DFT results

Crystal & Symmetry & Functional & Remark & Result & experiment \\
\hline
BaBi2Sb & C2/m & r²SCAN+rVV10 & - & wavelength at the reflectance minimum 540 nm; reflectivity at the dip 53 % & - \\
BaCa$_2$La & R3m, no. 160 & DFT (r2SCAN) & - & interband ε$_2$ at 0.5 eV 59; interband ε$_2$ at 0.75 eV 32; interband ε$_2$ at 1 eV 31; interband ε$_2$ at 1.25 eV 24; interband ε$_2$ at 1.5 eV 20; interband ε$_2$ at 2 eV 14 & - \\
SrPtGe & P$\bar{6}$m2, no. 187 & DFT (r2SCAN) & - & magnitude of the Ge quadrupole coupling constant 33.9 MHz; max. NQR freq. (Ge) 5.65 MHz & - \\
YAu$_4$Al$_3$ & P4/mmm, no. 123 & DFT (r2SCAN) & - & distance between nearest aluminum atoms 2.52 Å; Au–Al nearest-neighbor distance 2.54 Å; Y–Al nearest-neighbor distance 3.34 Å & - \\
In (001)/MgF$_2$ (100) & - & r²SCAN+rVV10 & - & shortest nearest-neighbour distance across the interface 2.90 Å; interface dipole potential step ΔV 0.10 eV & - \\
LiMnO4·3H2O & P63mc & r²SCAN+rVV10 & - & magnitude of the Mn quadrupole coupling constant 2.41 MHz; max. NQR freq. (Mn) 0.723 MHz; EFG V$_{zz}$ (H) 3.87 ×10²¹ V/m²; electric field gradient asymmetry η at the hydrogen nucleus 0.12; magnitude of the H quadrupole coupling constant 0.267 MHz; max. NQR freq. (H) 0.208 MHz & - \\
VO2 & Pnma & r²SCAN+U & - & energy above the convex hull 75 meV per atom; crystallographic density D$_x$ 4.17 g/cm³ & VO2 (P21/c): density 4.68 g/cm³ \\
Sc$_{12}$Ni$_6$Pt & Im$\bar{3}$, no. 204 & DFT (r2SCAN) & metallic, and in good metals electrons carry most of the heat & bulk/shear modulus ratio 3.87; longitudinal sound velocity 4.81 km s⁻¹; transverse sound velocity 2.11 km s⁻¹; v$_m$ 2.38 km s⁻¹; characteristic Debye temperature Θ 268 K; κ$_L$,min 0.72 W m-1 K-1 & - \\
CaHfF6 & Fm-3m & DFT (r2SCAN) & - & crystallographic density D$_x$ 3.589 g/cm³; avg. NN distance r$_{NN}$ 2.033 Å; cell length a 8.506 Å; ⟨d$_{NN}$⟩ (Hf site, 6-fold coordination) 2.002 Å & a = 8.462 Å (ordered ReO3 type, cubic, 298 K) \\
Cs$_2$SrUSe$_4$ & P2/m, no. 10 & r²SCAN+rVV10 & - & hole mass along the b-axis 0.70 m_e & - \\
CuAsF$_6$ & P$\bar{3}$1c, no. 163 & DFT (r2SCAN) & - & energy spacing of the two uppermost valence bands 0.00 eV & - \\
YCuS$_2$ & P2$_1$2$_1$2$_1$, no. 19 & hybrid DFT (HSE06) & - & computed min. direct gap 2.10 eV; computed band gap with SOC 2.09 eV & - \\